Computed values

Within GGA-PBEsol, ordered Ge0.625Si0.375 in P3m1 is found to have a cell volume V of 172.9 Å³ and a number of atoms in the cell of 8.
Within optB88-vdW, ordered Mg0.25Zn0.75Se0.5Te0.5 in Pmm2 is found to have a cell volume V (8 atoms) of 224.5 Å³.